DFT results

- Mg5Si3 [I4/mcm]: r2SCAN states at the Fermi level per eV per atom of its element (Si 3p) 0.48
- SrEu2I6 [P-31m]: r2SCAN+rVV10 electron density of states mass 0.97 m_e, effective density of conduction states at 300 K 2.4e+19 per cm³, distance to the next conduction band of its spin 0.28 eV, distance to the conduction bottom of the other spin 0.41 eV, hole density of states mass 27 m_e, effective density of valence states at 300 K 3.5e+21 per cm³
- Sc3GeTe2 [Fddd], (103) surface: r2SCAN work function 3.6 eV
- Cu8SnS8 [P-4m2]: r2SCAN electrons per atom (filled shells, Cu 3d) 9.6, band centre from the Fermi level (filled shells, Cu 3d) -2.45 eV, electrons per atom (filled shells, Sn 5s) 1.2, band centre from the Fermi level (filled shells, Sn 5s) -8.80 eV, electrons per atom (filled shells, Sn 5p) 2.0, electrons per atom (filled shells, S 3p) 4.8